PBEsol+D3(BJ) run on GaAlSeS, two-dimensional structure, two layers, turned 180°, Se over S finished: binding energy of the two layers = 0.294 J/m²
rev-vdW-DF2 run on LaFI₂, two-dimensional structure, two layers, parallel, I over I finished: binding energy of the two layers = 0.133 J/m²